ScHfCuGa in F-43m was studied in DFT (r2SCAN), where its Ga 4s orbital occupancy per atom equals 1.2, its mean energy of the filled gallium 4s states measured from the Fermi level equals -6.93 eV, its Ga 4p orbital occupancy per atom equals 2.7 and its mean energy of the filled gallium 4p states measured from the Fermi level equals -2.60 eV.
Within r2SCAN+rVV10, C₁₀H₈Cl₂O₃ in Cc, #9 is found to have a Cl 3p orbital occupancy per atom of 5.1 and an occupied Cl 3p band center relative to the valence band maximum of -3.30 eV.
Within DFT (r2SCAN), SrV4S7 in P21/c is found to have a V 3d orbital occupancy per atom of 3.7, a mean energy of the filled vanadium 3d states measured from the Fermi level of -2.21 eV, a S 3p orbital occupancy per atom of 4.8 and a mean energy of the filled sulfur 3p states measured from the Fermi level of -3.56 eV.
Within DFT (r2SCAN), Nb₅Rh₆Sn in Cmmm, #65 is found to have a Nb 4d orbital occupancy per atom of 4.1, a mean energy of the filled niobium 4d states measured from the Fermi level of -2.56 eV, a Rh 4d orbital occupancy per atom of 8.2, a mean energy of the filled rhodium 4d states measured from the Fermi level of -3.01 eV, a Sn 5s orbital occupancy per atom of 1.3 and a mean energy of the filled tin 5s states measured from the Fermi level of -8.57 eV.
V₁₂AlSn₃ in Pmmm, #47 was studied in DFT (r2SCAN), where its Sn 5p orbital occupancy per atom equals 3.3 and its mean energy of the filled tin 5p states measured from the Fermi level equals -3.42 eV.
Within DFT (r2SCAN), Sr2Ca5Sn3N2 in Cmmm is found to have a Sn 5s orbital occupancy per atom of 1.7, a mean energy of the filled tin 5s states measured from the Fermi level of -7.13 eV, a Sn 5p orbital occupancy per atom of 3.8, a mean energy of the filled tin 5p states measured from the Fermi level of -1.81 eV, a N 2p orbital occupancy per atom of 4.9 and a mean energy of the filled nitrogen 2p states measured from the Fermi level of -2.00 eV.
Within r2SCAN+rVV10, NiPtTe3 in R-3m is found to have a Te 5p orbital occupancy per atom of 4.1 and a mean energy of the filled tellurium 5p states measured from the Fermi level of -3.90 eV.
Na₂CaThF₈ in I4̄m2, #119 was studied in DFT (r2SCAN), where its Th 6d orbital occupancy per atom equals 1.1, its occupied Th 6d band center relative to the valence band maximum equals -2.29 eV, its Th 5f orbital occupancy per atom equals 0.6, its occupied Th 5f band center relative to the valence band maximum equals -1.28 eV, its F 2p orbital occupancy per atom equals 5.6 and its occupied F 2p band center relative to the valence band maximum equals -1.23 eV.
CsKS in Pnma, #62 was studied in r2SCAN+rVV10, where its Cs 5p orbital occupancy per atom equals 5.9, its occupied Cs 5p band center relative to the valence band maximum equals -8.30 eV, its K 3p orbital occupancy per atom equals 6.0, its occupied K 3p band center relative to the valence band maximum equals -13.28 eV, its S 3p orbital occupancy per atom equals 5.4 and its occupied S 3p band center relative to the valence band maximum equals -0.35 eV.
Within DFT (r2SCAN), Cu₆ScO₈ in Fm3̄m, #225 is found to have a Cu 3d orbital occupancy per atom of 9.2, a mean energy of the filled copper 3d states measured from the Fermi level of -3.09 eV, a Sc 3d orbital occupancy per atom of 1.1, a mean energy of the filled scandium 3d states measured from the Fermi level of -4.22 eV, an O 2p orbital occupancy per atom of 5.1 and a mean energy of the filled oxygen 2p states measured from the Fermi level of -4.31 eV.
Pb₂OBrF in Cmme, #67 was studied in DFT (r2SCAN), where its Pb 6s orbital occupancy per atom equals 1.8, its occupied Pb 6s band center relative to the valence band maximum equals -5.64 eV, its Pb 6p orbital occupancy per atom equals 1.0, its occupied Pb 6p band center relative to the valence band maximum equals -2.73 eV, its O 2p orbital occupancy per atom equals 4.9 and its occupied O 2p band center relative to the valence band maximum equals -2.09 eV.
Within r2SCAN+rVV10, Cs₂IrI₂Cl₄ in I4/mmm, #139 is found to have a Cs 5p orbital occupancy per atom of 6.0, a mean energy of the filled cesium 5p states measured from the Fermi level of -7.09 eV, an Ir 5d orbital occupancy per atom of 7.3, a mean energy of the filled iridium 5d states measured from the Fermi level of -2.70 eV, an I 5p orbital occupancy per atom of 5.2 and a mean energy of the filled iodine 5p states measured from the Fermi level of -1.55 eV.
Within DFT (r2SCAN), La₃Cu₂Si₄ in C2/m, #12 is found to have a La 5d orbital occupancy per atom of 2.2, a mean energy of the filled lanthanum 5d states measured from the Fermi level of -2.25 eV, a La 4f orbital occupancy per atom of 0.1, a mean energy of the filled lanthanum 4f states measured from the Fermi level of -1.85 eV, a Cu 3d orbital occupancy per atom of 9.7 and a mean energy of the filled copper 3d states measured from the Fermi level of -3.44 eV.
Within r2SCAN+rVV10, C₆H₈KN₅O₂ in C2/c, #15 is found to have a K 3p orbital occupancy per atom of 6.0, an occupied K 3p band center relative to the valence band maximum of -10.87 eV, a C 2p orbital occupancy per atom of 2.8, an occupied C 2p band center relative to the valence band maximum of -4.43 eV, an O 2p orbital occupancy per atom of 5.1 and an occupied O 2p band center relative to the valence band maximum of -2.89 eV.
C11H16N4O2S in P-1 was studied in r2SCAN+rVV10, where its C 2p orbital occupancy per atom equals 2.8, its occupied C 2p band center relative to the valence band maximum equals -5.23 eV, its H 1s orbital occupancy per atom equals 0.6, its occupied H 1s band center relative to the valence band maximum equals -5.92 eV, its O 2p orbital occupancy per atom equals 4.7 and its occupied O 2p band center relative to the valence band maximum equals -4.37 eV.
Y₃PtGa₃Ge₂ in P6̄2m, #189 was studied in DFT (r2SCAN), where its Ga 4p orbital occupancy per atom equals 2.2, its mean energy of the filled gallium 4p states measured from the Fermi level equals -3.93 eV, its Ge 4s orbital occupancy per atom equals 1.3, its mean energy of the filled germanium 4s states measured from the Fermi level equals -9.16 eV, its Ge 4p orbital occupancy per atom equals 2.9 and its mean energy of the filled germanium 4p states measured from the Fermi level equals -3.18 eV.
Within r2SCAN+U+rVV10, K₂TlTiBr₆ in P1̄, #2 is found to have a K 3p orbital occupancy per atom of 6.0, an occupied K 3p band center relative to the valence band maximum of -13.10 eV, a Tl 6s orbital occupancy per atom of 1.9, an occupied Tl 6s band center relative to the valence band maximum of -3.99 eV, a Tl 6p orbital occupancy per atom of 0.9 and a Ti 3d orbital occupancy per atom of 2.4.
AgHg2InTe4 in I-42m was studied in r2SCAN+rVV10, where its In 5p orbital occupancy per atom equals 1.7, its Te 5s orbital occupancy per atom equals 1.8, its occupied Te 5s band center relative to the valence band maximum equals -11.32 eV, its Te 5p orbital occupancy per atom equals 4.7 and its occupied Te 5p band center relative to the valence band maximum equals -2.57 eV.
gallium(III) selenate in R3̄, #148 was studied in DFT (r2SCAN), where its O 2p orbital occupancy per atom equals 4.8 and its occupied O 2p band center relative to the valence band maximum equals -2.15 eV.
manganese bismuth selenide in Fd3̄m, #227 was studied in r2SCAN+rVV10, where its Bi 6s orbital occupancy per atom equals 2.0, its occupied Bi 6s band center relative to the valence band maximum equals -10.05 eV, its Bi 6p orbital occupancy per atom equals 2.3, its Mn 3d orbital occupancy per atom equals 5.3, its occupied Mn 3d band center relative to the valence band maximum equals -2.76 eV and its Se 4p orbital occupancy per atom equals 4.7.
Au₂InGa₂ in P6₃/mmc, #194 was studied in DFT (r2SCAN), where its Au 5d orbital occupancy per atom equals 9.5, its mean energy of the filled gold 5d states measured from the Fermi level equals -5.36 eV, its In 5s orbital occupancy per atom equals 1.3, its mean energy of the filled indium 5s states measured from the Fermi level equals -5.30 eV, its In 5p orbital occupancy per atom equals 2.0 and its mean energy of the filled indium 5p states measured from the Fermi level equals -3.56 eV.
Within r2SCAN+rVV10, Ti₂SbTe₂ in R3̄m, #166 is found to have a Te 5s orbital occupancy per atom of 1.8, a mean energy of the filled tellurium 5s states measured from the Fermi level of -11.31 eV, a Te 5p orbital occupancy per atom of 4.3 and a mean energy of the filled tellurium 5p states measured from the Fermi level of -2.90 eV.
Within DFT (r2SCAN), La₂Rh₃CuAl₄ in P4̄m2, #115 is found to have a La 5d orbital occupancy per atom of 2.1, a mean energy of the filled lanthanum 5d states measured from the Fermi level of -2.57 eV, a La 4f orbital occupancy per atom of 0.2, a mean energy of the filled lanthanum 4f states measured from the Fermi level of -1.89 eV, a Rh 4d orbital occupancy per atom of 8.5 and a mean energy of the filled rhodium 4d states measured from the Fermi level of -2.64 eV.
Within DFT (r2SCAN), Pd₆B in C2/c, #15 is found to have a Pd 4d orbital occupancy per atom of 9.3, a mean energy of the filled palladium 4d states measured from the Fermi level of -2.49 eV, a B 2p orbital occupancy per atom of 2.2 and a mean energy of the filled boron 2p states measured from the Fermi level of -4.96 eV.
Within r2SCAN+U, CdCr₂(P₂O₇)₂ in P1̄, #2 is found to have an O 2p orbital occupancy per atom of 5.0 and an occupied O 2p band center relative to the valence band maximum of -3.98 eV.
ScZnSi in P6₃/mmc, #194 was studied in DFT (r2SCAN), where its Sc 3d orbital occupancy per atom equals 2.1, its mean energy of the filled scandium 3d states measured from the Fermi level equals -2.16 eV, its Zn 3d orbital occupancy per atom equals 9.9, its mean energy of the filled zinc 3d states measured from the Fermi level equals -8.03 eV, its Si 3p orbital occupancy per atom equals 3.7 and its mean energy of the filled silicon 3p states measured from the Fermi level equals -3.11 eV.
Within DFT (r2SCAN), MnFeRuGe in F4̄3m, #216 is found to have a Ge 4s orbital occupancy per atom of 1.4, a mean energy of the filled germanium 4s states measured from the Fermi level of -10.05 eV, a Ge 4p orbital occupancy per atom of 3.1 and a mean energy of the filled germanium 4p states measured from the Fermi level of -4.56 eV.
Ra2OI2 in Ibam was studied in r2SCAN+rVV10, where its O 2p orbital occupancy per atom equals 5.5, its occupied O 2p band center relative to the valence band maximum equals -0.40 eV, its I 5p orbital occupancy per atom equals 5.7 and its occupied I 5p band center relative to the valence band maximum equals -1.67 eV.
BaRhSn in P2₁/c, #14 was studied in DFT (r2SCAN), where its Sn 5p orbital occupancy per atom equals 3.1 and its mean energy of the filled tin 5p states measured from the Fermi level equals -2.11 eV.
Within r2SCAN+rVV10, Ba₂IrS in P2₁/m, #11 is found to have a Ba 5p orbital occupancy per atom of 6.0, a mean energy of the filled barium 5p states measured from the Fermi level of -13.83 eV, an Ir 5d orbital occupancy per atom of 8.3, a mean energy of the filled iridium 5d states measured from the Fermi level of -2.43 eV, a S 3p orbital occupancy per atom of 5.4 and a mean energy of the filled sulfur 3p states measured from the Fermi level of -3.16 eV.
Within r2SCAN+U, Ca₂LaMoO₆ in P1̄, #2 is found to have a La 5d orbital occupancy per atom of 1.2, an occupied La 5d band center relative to the valence band maximum of -3.81 eV, a La 4f orbital occupancy per atom of 0.2, an occupied La 4f band center relative to the valence band maximum of -2.76 eV, a Mo 4d orbital occupancy per atom of 3.5 and an occupied Mo 4d band center relative to the valence band maximum of -4.72 eV.
C₃H₅F₆FeN₄O₃P in P1̄, #2 was studied in r2SCAN+rVV10, where its Fe 3d orbital occupancy per atom equals 6.3, its occupied Fe 3d band center relative to the valence band maximum equals -1.36 eV, its C 2p orbital occupancy per atom equals 2.9, its occupied C 2p band center relative to the valence band maximum equals -4.08 eV, its P 3p orbital occupancy per atom equals 0.8 and its occupied P 3p band center relative to the valence band maximum equals -7.07 eV.